First-principles data

Crystal  Space group  System  Method  Remark  V_avg (RPA, vs. Li, lower cutoff 0.05 V) [V]
Nb₃S₄  R3̄  reaction: anode_Li  the RPA on a reaction (on r²SCAN's orbitals, with some energies from r²SCAN+rVV10)  from its rivals  1.24